Simulation summary

* MnSiO3 clinopyroxene: r²SCAN+U lowest optical vibration at Γ 64 cm⁻¹